{"formula": "cubic Rb₂CrTlF₆", "sg": "Fm-3m, cubic", "xc": "MACE-MPA-0 (machine-learned potential)", "unit cell volume [Å³]": 796.8, "number of atoms in the cell": 40}
{"formula": "orthorhombic BaCaZn₁₀", "sg": "Pmmm, orthorhombic", "xc": "DFT-r2SCAN", "unit cell volume [Å³]": 220.4, "number of formula units Z": 1}
{"formula": "orthorhombic CdScInO₄", "sg": "Imma, orthorhombic", "xc": "DFT (LDA)", "unit cell volume [Å³]": 365.9, "number of atoms in the cell": 28, "volume per atom [Å³]": 13.07}
{"formula": "cubic RbAgF₃", "sg": "Pm-3m, cubic", "xc": "DFT-r2SCAN", "unit cell volume (Z = 1) [Å³]": 82.32}
{"formula": "AgBrCl4", "sg": "I4/mcm", "xc": "r2SCAN+rVV10", "unit cell volume [Å³]": 575.3, "number of atoms in the cell": 24, "volume per atom [Å³]": 23.97}
{"formula": "tetragonal LaSi₂TaO₈", "sg": "I-4m2, tetragonal", "xc": "SevenNet-0 (machine-learned potential)", "unit cell volume [Å³]": 289.2, "number of atoms in the cell": 24, "volume per atom [Å³]": 12.05}
{"formula": "orthorhombic RbCaI₃", "sg": "Pnma, orthorhombic", "xc": "r2SCAN+rVV10", "unit cell volume [Å³]": 816.0, "number of atoms in the cell": 20}
{"formula": "hexagonal Ti₂PtAuIn₂", "sg": "P-6m2, hexagonal", "xc": "DFT-PBEsol", "unit cell volume [Å³]": 104.9, "number of formula units Z": 1}
{"formula": "ScB3N4", "sg": "Imm2", "xc": "optB88-vdW", "unit cell volume [Å³]": 171.5, "number of atoms in the cell": 16, "volume per atom [Å³]": 10.72}
{"formula": "wurtzite CdS", "sg": "P63mc", "xc": "DFT-r2SCAN", "unit cell volume (Z = 2) [Å³]": 102.1, "volume per atom [Å³]": 25.53}
{"formula": "TiMoSe4", "sg": "P-6m2", "xc": "GFN1-xTB (tight binding)", "remark": "doubtful: it relaxed to a cell whose proportions differ from the given one's by over 8%", "unit cell volume (Z = 1) [Å³]": 119.0}
{"formula": "trigonal tellurium diiodide (TeI₂)", "sg": "P-3m1, trigonal", "xc": "r2SCAN+rVV10", "unit cell volume [Å³]": 395.6, "number of formula units Z": 3}
{"formula": "trigonal HfTaSe₃Te", "sg": "P3m1, trigonal", "xc": "vdW-DF2", "unit cell volume [Å³]": 169.7, "number of atoms in the cell": 6}
{"formula": "tetragonal Ti₂Ta₅", "sg": "I4/mmm, tetragonal", "xc": "SG4", "unit cell volume (14 atoms) [Å³]": 244.2}
{"formula": "tetragonal B₂AsP", "sg": "P-4m2, tetragonal", "xc": "DFT (LDA)", "unit cell volume (Z = 1) [Å³]": 49.14}
{"formula": "cubic CuSnBi", "sg": "F-43m, cubic", "xc": "MACE-MPA-0 (machine-learned potential)", "unit cell volume (Z = 4) [Å³]": 301.7}
{"formula": "trigonal ordered K₀.₅Na₀.₅TaS₂", "sg": "P-3m1, trigonal", "xc": "DFT-r2SCAN", "unit cell volume (8 atoms) [Å³]": 150.1}
{"formula": "orthorhombic MnGe₂SSe₂", "sg": "Imm2, orthorhombic", "xc": "MACE-MPA-0 (machine-learned potential)", "unit cell volume [Å³]": 250.2, "number of atoms in the cell": 12}
{"formula": "cubic PbCrO₃", "sg": "Pm-3m, cubic", "xc": "DFT-r2SCAN", "remark": "not the ground state", "unit cell volume [Å³]": 57.29, "number of atoms in the cell": 5}
{"formula": "rhombohedral CdSiCl₆", "sg": "R-3, rhombohedral", "xc": "DFT-r2SCAN", "unit cell volume (hexagonal axes, 24 atoms) [Å³]": 536.0, "volume per atom [Å³]": 22.33}
{"formula": "cubic ScZrCoNi", "sg": "F-43m, cubic", "xc": "DFT-r2SCAN", "unit cell volume [Å³]": 257.8, "number of formula units Z": 4}
{"formula": "orthorhombic BaPt₅Ga₂", "sg": "Immm, orthorhombic", "xc": "DFT-r2SCAN", "unit cell volume [Å³]": 294.1, "number of formula units Z": 2}
{"formula": "KOs2O6", "sg": "Fd-3m", "xc": "DFT-r2SCAN", "unit cell volume [Å³]": 1027, "number of formula units Z": 8}
{"formula": "tetragonal Ca₆Co₉Ni₄Pb", "sg": "I4/mcm, tetragonal", "xc": "DFT-r2SCAN", "unit cell volume [Å³]": 1475, "number of formula units Z": 4}
{"formula": "tetragonal Ti₂Ag₃", "sg": "I4/mmm, tetragonal", "xc": "DFT-PBEsol", "unit cell volume [Å³]": 165.9, "number of atoms in the cell": 10, "volume per atom [Å³]": 16.59}
{"formula": "monoclinic CoCr₅S₈", "sg": "P2/m, monoclinic", "xc": "DFT-r2SCAN", "unit cell volume [Å³]": 227.6, "number of formula units Z": 1}
{"formula": "Na9Si4", "sg": "Cmcm", "xc": "DFT-r2SCAN", "unit cell volume (52 atoms) [Å³]": 1221, "volume per atom [Å³]": 23.49}
{"formula": "monoclinic Mg₃CdZn₂O₆", "sg": "Cm, monoclinic", "xc": "PET-OMat-S (machine-learned potential)", "unit cell volume (Z = 2) [Å³]": 312.1}
{"formula": "Co3AlO6", "sg": "C2/m", "xc": "DFT-r2SCAN", "unit cell volume (20 atoms) [Å³]": 180.2}
{"formula": "hexagonal Ca₃Ac₂Sn₃", "sg": "P6₃/mcm, hexagonal", "xc": "r2SCAN+rVV10", "unit cell volume (Z = 2) [Å³]": 579.5}
{"formula": "hexagonal TiWPS", "sg": "P-6m2, hexagonal", "xc": "DFT-PBEsol", "unit cell volume (Z = 2) [Å³]": 122.3, "volume per atom [Å³]": 15.29}
{"formula": "rhombohedral Na₂FeNbO₆", "sg": "R3, rhombohedral", "xc": "DFT-PBE", "unit cell volume (hexagonal axes, 30 atoms) [Å³]": 369.0}